Simulation summary

r²SCAN+rVV10 predicts that TlGdTe2 (R-3m) has a mean phonon frequency (Tl) of 43 cm-1, a mean phonon frequency (Gd) of 94 cm-1 and a mean phonon frequency (Te) of 93 cm-1.

r2SCAN meta-GGA gives monoclinic KNaSi2O5 (P21/c, no. 14) a mean phonon frequency (K) of 116 cm-1, a mean phonon frequency (Na) of 203 cm-1, a mean phonon frequency (Si) of 593 cm-1 and a mean phonon frequency (O) of 500 cm-1.

r²SCAN+rVV10 predicts that tetragonal cesium silver titanium sulfide Cs2Ag2TiS4 (P42/mcm, no. 132) has a mean phonon frequency (Cs) of 60 cm-1, a mean phonon frequency (Ag) of 81 cm-1, a mean phonon frequency (Ti) of 288 cm-1 and a mean phonon frequency (S) of 230 cm-1.

r2SCAN meta-GGA predicts that tetragonal intermetallic CoPt8 (I4/mmm, no. 139) has a mean phonon frequency (Co) of 170 cm-1 and a mean phonon frequency (Pt) of 123 cm-1.